| Formula | Symmetry | Theory | Result |
|---|---|---|---|
| C12H16Cd5Cl2N28O2 | P-1 | r2SCAN+rVV10 | minimum carbon–hydrogen bond distance d_min 1.09 Å; first-neighbor distance r(N–N) 1.15 Å; minimum carbon–nitrogen bond distance d_min 1.33 Å; minimum carbon–oxygen bond distance d_min 1.43 Å; minimum cadmium–nitrogen bond distance d_min 2.29 Å; minimum cadmium–chlorine bond distance d_min 2.55 Å |
| Mg2Ni21P6 | Fm-3m | r2SCAN meta-GGA | minimum nickel–phosphorus bond distance d_min 2.14 Å; first-neighbor distance r(Ni–Ni) 2.35 Å; minimum magnesium–nickel bond distance d_min 2.55 Å |
| KGaBiH | P3m1 | r2SCAN+rVV10 | minimum gallium–hydrogen bond distance d_min 1.63 Å; minimum potassium–hydrogen bond distance d_min 2.65 Å; minimum gallium–bismuth bond distance d_min 2.75 Å |
| K2BO3 | P6_3/mmc | r2SCAN meta-GGA | minimum boron–oxygen bond distance d_min 1.36 Å; minimum potassium–oxygen bond distance d_min 2.67 Å |
| C18H9BF10N2 | P-1 | r2SCAN+rVV10 | minimum hydrogen–nitrogen bond distance d_min 1.01 Å; minimum carbon–hydrogen bond distance d_min 1.08 Å; minimum hydrogen–boron bond distance d_min 1.22 Å; minimum carbon–nitrogen bond distance d_min 1.32 Å; minimum carbon–fluorine bond distance d_min 1.33 Å; first-neighbor distance r(C–C) 1.37 Å |
| Li4Pd3 | I4/mmm | r2SCAN meta-GGA | minimum lithium–palladium bond distance d_min 2.54 Å |
| Ta2GaSb3 | P-4m2 | r2SCAN meta-GGA | minimum gallium–antimony bond distance d_min 2.72 Å; minimum tantalum–gallium bond distance d_min 2.86 Å; minimum tantalum–antimony bond distance d_min 2.86 Å |
| BaZn2Ge2 | I4/mmm | r2SCAN meta-GGA | first-neighbor distance r(Zn–Zn) 2.58 Å; minimum zinc–germanium bond distance d_min 2.65 Å; minimum barium–zinc bond distance d_min 3.45 Å |
| C10H6Cd2O10 | C2/c | r2SCAN+rVV10 | minimum hydrogen–oxygen bond distance d_min 0.98 Å; minimum hydrogen–carbon bond distance d_min 1.08 Å; minimum carbon–oxygen bond distance d_min 1.26 Å; first-neighbor distance r(C–C) 1.38 Å; minimum cadmium–oxygen bond distance d_min 2.26 Å |
| Ba2YBi2 | Ibam | r2SCAN+rVV10 | minimum yttrium–bismuth bond distance d_min 3.11 Å; minimum barium–bismuth bond distance d_min 3.52 Å |
| Sc2Rh5Ge | Pbam | r2SCAN meta-GGA | minimum rhodium–germanium bond distance d_min 2.53 Å; minimum scandium–rhodium bond distance d_min 2.69 Å |
| La2MgPt3Al4 | P-4m2 | r2SCAN meta-GGA | minimum platinum–aluminum bond distance d_min 2.50 Å; minimum magnesium–aluminum bond distance d_min 2.66 Å; minimum lanthanum–platinum bond distance d_min 3.30 Å |
| CaPt2Al3 | C2/m | r2SCAN meta-GGA | minimum platinum–aluminum bond distance d_min 2.40 Å; minimum calcium–platinum bond distance d_min 3.10 Å |
| Ag2CuTaS4 | Pmn21 | r2SCAN meta-GGA | minimum copper–sulfur bond distance d_min 2.28 Å; minimum tantalum–sulfur bond distance d_min 2.28 Å; minimum silver–sulfur bond distance d_min 2.51 Å |
| Cs2Au2UTe4 | C2/m | r2SCAN+rVV10 | minimum gold–tellurium bond distance d_min 2.68 Å; minimum uranium–tellurium bond distance d_min 3.12 Å; minimum cesium–tellurium bond distance d_min 3.86 Å |
| MgNb5O8 | P4/m | r2SCAN meta-GGA | minimum niobium–oxygen bond distance d_min 2.02 Å; minimum magnesium–oxygen bond distance d_min 2.77 Å |
| F-samarium pyrosilicate | - | r2SCAN meta-GGA | minimum silicon–oxygen bond distance d_min 1.61 Å; minimum samarium–oxygen bond distance d_min 2.23 Å |
| Hf2Ni9As | P4/mmm | r2SCAN meta-GGA | minimum nickel–arsenic bond distance d_min 2.50 Å; first-neighbor distance r(Ni–Ni) 2.50 Å; minimum hafnium–nickel bond distance d_min 2.59 Å |
| Cs3Ge2Br5Cl2 | I4/mmm | r2SCAN+rVV10 | minimum germanium–chlorine bond distance d_min 2.58 Å; minimum germanium–bromine bond distance d_min 2.74 Å; minimum cesium–chlorine bond distance d_min 3.42 Å; minimum cesium–bromine bond distance d_min 3.66 Å |
| Y2IrAuGa4 | Amm2 | r2SCAN meta-GGA | first-neighbor distance r(Ga–Ga) 2.56 Å; minimum iridium–gallium bond distance d_min 2.61 Å; minimum gold–gallium bond distance d_min 2.67 Å; minimum yttrium–iridium bond distance d_min 2.93 Å; minimum yttrium–gold bond distance d_min 2.96 Å |
| Ba2Am(BO3)2 | C2/m | r2SCAN meta-GGA | minimum boron–oxygen bond distance d_min 1.38 Å; minimum americium–oxygen bond distance d_min 2.47 Å; minimum barium–oxygen bond distance d_min 2.80 Å |
| C30H32N6NiO4P2S4 | P-1 | r2SCAN+rVV10 | minimum hydrogen–carbon bond distance d_min 1.08 Å; first-neighbor distance r(N–N) 1.31 Å; minimum nitrogen–carbon bond distance d_min 1.33 Å; minimum carbon–oxygen bond distance d_min 1.35 Å; first-neighbor distance r(C–C) 1.38 Å; minimum phosphorus–oxygen bond distance d_min 1.61 Å |
| Na2Ni2NpS4 | C2/m | r2SCAN meta-GGA | minimum nickel–sulfur bond distance d_min 2.32 Å; minimum neptunium–sulfur bond distance d_min 2.70 Å; minimum sodium–sulfur bond distance d_min 2.93 Å |
| CoCN2 (cobalt cyanamide) | P6_3/mmc | r2SCAN meta-GGA | minimum carbon–nitrogen bond distance d_min 1.23 Å; minimum cobalt–nitrogen bond distance d_min 2.14 Å |